According to r2SCAN+rVV10, monoclinic Th4GeTe4 (C2/m) has a density of states at the Fermi level of 0.43 per eV per atom.
At the r2SCAN+rVV10 shifted to the HSE06 gap level, monoclinic CePI (C2/m) shows a calculated onset energy in excess of the band gap E_g of 0.44 eV, an optical absorption edge at 10 μm⁻¹ (direct transitions only) of 2.13 eV, an absorption coefficient at 589 nm from direct transitions of 8.9 per μm and an ideal solar cell efficiency for a 0.5 μm thick absorber with direct absorption only of 17.8 %.
According to r2SCAN+rVV10, Y4InAsTe2 (P2/m) has an abs. cross section per particle volume (small sphere in water, 400–700 nm) of 15 μm²/μm³ and an abs. cross section per particle volume (small sphere in water, 700–1350 nm) of 9.3 μm²/μm³.
According to r2SCAN+rVV10, tetragonal La4NaSe5 (I4/m) has a density of states at the Fermi level of 0.40 per eV per atom.
At the r²SCAN level, orthorhombic cesium lead tribromide shows a minimum optical phonon frequency ω_min at the Γ point (imaginary modes negative) of 19.14 1/cm, a ⟨ε_∞⟩ of 3.635 and a n_∞ (orientational average) of 1.907.
According to r2SCAN+rVV10, melt-quenched amorphous Al10.9Ge10.9Ti10.9Si2.5O64.9 (remark: a learned potential made the glass) has a density of 3.680 g cm⁻³, an E of 99.868 GPa, a cation coordination number (mean) of 4.637, an average bond length d_avg of 1.825 Å and a formation energy per atom (E_form) of -2.713 eV atom⁻¹.
According to r²SCAN, orthorhombic Hf8FeTe6 (Pmmn) has an E_f of -0.67 eV atom⁻¹.
At the r2SCAN+rVV10 with HSE06 band edges level, monoclinic ScAl3N4(010) [wurtzite (11-20)] with a CsCl-type NdZn(110) overlayer (remark: this method failed a lab check: a barrier's change between two metals on one substrate; 4f levels left out) shows a Φ_Bn of 1.96 eV and a Φ_Bp of 3.08 eV.
At the r2SCAN+rVV10 level, triclinic LaBN2 (P-1) shows a density of 5.85 g cm⁻³, a signed distance to the hull of all other phases (positive above) of -13 meV per atom and an atomisation energy per atom of 6.65 eV atom⁻¹.
At the r2SCAN+rVV10 level, Cu(111) deposited on anti-anatase-type Mo2N(101) shows an ideal work of separation (W_sep) of 2.74 J/m^2, an effective work of adhesion min(W_sep, 2γ_metal) of 2.74 J/m^2, a contact angle (CA) of 61 ° and an equilibrium interfacial distance d_0 of 1.77 Å.
According to r²SCAN, orthorhombic ZnNi2Sc2 (Immm) has a 450 nm reflectance of 49 %, a 550 nm reflectance of 49 %, a 633 nm reflectance of 52 % and a 650 nm reflectance of 53 %.
According to r²SCAN, the (021) surface of Hf5Zr3N2 (Ibam) has a r2SCAN energy change on adsorption of H2O without dissociation of -0.84 eV.
According to r²SCAN, hexagonal RhCrAs (P-62m) has a per cent change in a-axis length for a unit-cell volume change of 1 per cent of 0.29 and a percent c-axis strain at 1% volumetric strain of 0.43.
According to r²SCAN, orthorhombic BeVH (Cmcm) has a worst-axis ρ_0λ of 44.9 ×10⁻¹⁶ Ω m².
According to r²SCAN, ScRu2Si2 (I4/mmm) has a modulus of rigidity of 72 GPa and an E of 190 GPa.
According to r²SCAN, orthorhombic Ag4ClF3 (Pmmn) has a volume per atom of 16.2 Å³/atom.
According to r2SCAN with HSE06 band edges, a Dy dopant on an In site in ordered In₀.₅Ga₁.₅O₃ (P1̄) has a zero-phonon energy for electron capture at a centre of charge +1 of 3.00 eV, a Franck–Condon shift for electron capture at charge +1 of 1.15 eV, an average phonon energy for electron capture in charge state +1 of 54 meV, a Huang–Rhys factor S (lower bound, electron capture, q = +1) of 21.3, a classical ΔE_b for nonradiative electron capture at charge +1 of 0.74 eV and a PL band maximum ħω_max for radiative capture of a CBM electron in charge state +1 of 1.85 eV.
According to r²SCAN, monoclinic TaLiSe3 (C2) has an electron effective mass m* of 0.77 m_e.
According to r2SCAN with HSE06 band edges, an O interstitial (O_i) in triclinic Y2MoO12Se3 (P-1) (remark: further charges may be stable) has a Franck–Condon shift for electron capture at charge +1 of 1.36 eV, an average phonon energy for electron capture in charge state +1 of 70 meV and a Huang–Rhys factor S (lower bound, electron capture, q = +1) of 19.5.
At the r²SCAN level, tetragonal MgIn (P4/mmm) shows an intrinsic resistivity at 300 K of 5.6 μΩ-cm.
At the DD-r2SCANH level, monoclinic ZnMgSSe (Pm) (+1.6% (001) biaxial strain, out-of-plane dimension fixed) shows a calculated min. direct gap of 3.647 eV.
According to r2SCAN+rVV10 with HSE06 band edges, an Al atom occupying a Ge lattice site (Al_Ge) in orthorhombic Hg2GeO4 (Fddd) (remark: further charges may be stable) has a number of unpaired electrons per defect of charge 0 of 1 and a number of unpaired electrons per defect of charge -1 of 0.00.
According to r2SCAN+rVV10 and r2SCAN, orthorhombic Cd2MgSe3 (Imm2) has a piezoelectric stress coefficient e_33 maximized over crystal orientation of 0.27 C/m², a longitudinal d_max of 5.9 pC/N, a largest piezoelectric shear constant d of 10.4 pC/N, a magnitude of the hydrostatic piezoelectric coefficient d_h of 0.1 pC/N, a maximum g_33 over all directions of 76.8 mV m/N and a (k_t²)_max of 1.1 %.
According to rVV10, PtNb2S4Se2 (C2/m) has an incompressibility of 44 GPa.
According to r2SCAN+rVV10 shifted to the HSE06 gap, monoclinic RhAl2Br8 (C2/m) has a n(0) of 1.91, an electronic part of the relative permittivity (ε_el) of 3.66, a n(589 nm) of 1.98, a long-wavelength refractive-index anisotropy of 0.100, a birefringence Δn at 589 nm of 0.117 and an optical absorption edge at 1 μm⁻¹ (direct transitions only) of 2.83 eV.
According to r²SCAN, hexagonal Sc4As3Te (P63/mmc) has a plasma energy of 2.58 eV, a √⟨v_F²⟩ of 4.86 ×10⁵ m/s, an electrical resistivity times electron MFP of 36.7 ×10⁻¹⁶ Ω m², a smallest principal plasma frequency of 0.58 eV, a maximum plasma frequency of 3.13 eV and a ρ × λ (best axis) of 25.2 ×10⁻¹⁶ Ω m².
At the r2SCAN+rVV10 level, trigonal Bi2Y3As (P-3m1) shows a volume per atom of 28.7 Å³/atom.
According to HSE06 + spin-orbit coupling, hole-type charge carriers in monoclinic tellurium disulfide (TeS2) (C2) has a 900 K Seebeck coefficient when doped to 1e+18 carriers per cubic centimeter of 680 μV/K, a 900 K Seebeck coefficient when doped to 1e+19 carriers per cubic centimeter of 482 μV/K, a 900 K Seebeck coefficient when doped to 1e+20 carriers per cubic centimeter of 287 μV/K and a 900 K Seebeck coefficient when doped to 1e+21 carriers per cubic centimeter of 118 μV/K.
At the r2SCAN+U+rVV10 level, AgMn5Br12 (C2/m) shows a net magnetization of 0.00 Bohr magnetons per atom.
At the HSE06+D3(BJ) level, orthorhombic NiNO2F6 (Cmmm) (keeping the PtNO2F6 lattice) shows a net magnetization of 0.10 Bohr magnetons per atom.
According to r2SCAN with HSE06 band edges, a Se interstitial (Se_i) in trigonal ordered ZnSe0.5S0.5 (P3m1) (at the allowed chemical potentials that minimize its formation energy) has a formation energy in the +2 charge state with the Fermi level at the valence band maximum of 2.00 eV, a formation energy in the +1 charge state with the Fermi level at the valence band maximum of 1.98 eV, a formation energy in the -1 charge state with the Fermi level at the valence band maximum of 5.01 eV and a formation energy in the -2 charge state with the Fermi level at the valence band maximum of 7.32 eV.
According to r²SCAN, trigonal AlGa2Ni2 (P-3m1) (biaxially strained by +0.5% in the (0001) plane) has a minimum optical phonon frequency ω_min at the Γ point (imaginary modes negative) of 148.2 1/cm.